Calculations on Ru2Mg3O9 (P-1) with an independent-particle absorption spectrum (r2SCAN, shifted to HSE06's gap) yield a calculated offset of the absorption edge above E_g of 0.00 eV, a double refraction for 589 nm light of 0.716 and a real part of the complex refractive index at 589 nm of 2.42.
With an independent-particle absorption spectrum (r2SCAN+U, shifted to HSE06's gap), we obtain for CeSr2O4 (Pbam) (gap: HSE06, wavelength: 589, thickness: 500) a calculated offset of the absorption edge above E_g of 0.10 eV, a real part of the complex refractive index at 589 nm of 1.98 and a double refraction for 589 nm light of 0.052.
Calculations on ReMg3H7 (P6_3/mmc) with an independent-particle absorption spectrum (r2SCAN, shifted to HSE06's gap) yield a calculated offset of the absorption edge above E_g of 0.13 eV, a double refraction for 589 nm light of 0.048 and a real part of the complex refractive index at 589 nm of 2.23.
With an independent-particle absorption spectrum (r2SCAN, shifted to HSE06's gap), we obtain for W5Te2Se2S6 (P-6) a calculated offset of the absorption edge above E_g of 0.15 eV, a double refraction for 589 nm light of 0.881 and a real part of the complex refractive index at 589 nm of 4.05.